Calculated properties

HSE12 gives NiCo$_{2}$Sn$_{2}$ (P-6m2, no. 187) (remark: not the ground state) a calculated band gap of 0.00 eV. HSE predicts that C$_{7}$H$_{2}$BrF$_{4}$NO (P-1, no. 2) has a calculated band gap of 3.69 eV. r2SCAN+rVV10 gives AgNpBr$_{4}$ (P2/m, no. 10) a calculated band gap of 1.64 eV. HSE predicts that AcNbON2 (P4mm) has a calculated band gap of 0.69 eV. HSE gives Tl$_{2}$U$_{2}$O$_{7}$ (C2/m, no. 12) a calculated band gap of 3.14 eV. HSE gives Hf$_{3}$Mn$_{2}$In (Cmmm, no. 65) (in the Hf$_{3}$Ti$_{2}$In lattice) a calculated band gap of 0.00 eV. vdW-DF-C09 gives ZnCd$_{5}$S$_{2}$Te$_{4}$ (P3m1, no. 156) a calculated band gap of 0.20 eV. HSE predicts that Cs$_{8}$HgTl$_{4}$In$_{6}$ (R3c, no. 161) has a calculated band gap of 0.42 eV. HSE predicts that C$_{9}$H$_{14}$Br$_{5}$Cu$_{2}$N (P-1, no. 2) has a calculated band gap of 1.97 eV. HSE gives C$_{15}$H$_{18}$O$_{2}$ (P-1, no. 2) a calculated band gap of 3.52 eV. HSE predicts that Gd$_{3}$SbO$_{7}$ (Cmcm, no. 63) has a calculated band gap of 4.63 eV. DFT-LDA gives VZr2S6 (P-31m) a calculated band gap of 0.00 eV. HSE gives Sc$_{3}$TiIr$_{4}$ (P4/mmm, no. 123) a calculated band gap of 0.00 eV. PBEsol+DMFT predicts that FePbTeO$_{6}$ (P-31c, no. 163) has a calculated band gap of 0.41 eV. HSE predicts that Tl2CeNpO6 (Fm-3m) has a calculated band gap of 2.53 eV. HSE predicts that Bi$_{2}$MgVO$_{6}$ (P2$_{1}$/c, no. 14) has a calculated band gap of 2.52 eV. GGA-PBEsol gives a (110)-oriented surface of VWSn (I4/mmm, no. 139) (6.7 Å thin film) a calculated band gap of 0.00 eV. r2SCAN+SOC predicts that ZrMo$_{2}$O$_{8}$ (zirconium molybdate) (C2/c, no. 15) has a calculated band gap of 3.32 eV. GGA-PBEsol predicts that K2TaNbO6 (R3m) has a calculated band gap of 1.98 eV. Experimentally, KTa0.5Nb0.5O3 (alloy) has a band gap of 3.6 eV. LAK predicts that WCo$_{3}$In$_{2}$ (P4/mmm, no. 123) has a calculated band gap of 0.00 eV. evGW@r2SCAN predicts that ScGaAlN$_{3}$ (Imm2, no. 44) (at a pressure of 5 GPa) has a calculated band gap of 3.52 eV. HSE gives NaTcH$_{2}$Cl$_{8}$ (C2/m, no. 12) a calculated band gap of 0.59 eV. HSEsol gives KLaTi$_{2}$O$_{6}$ (Amm2, no. 38) (in the KLaZr$_{2}$O$_{6}$ lattice) a calculated band gap of 3.81 eV. HSE predicts that BiGa$_{2}$IrO$_{8}$ (Cmmm, no. 65) has a calculated band gap of 1.69 eV.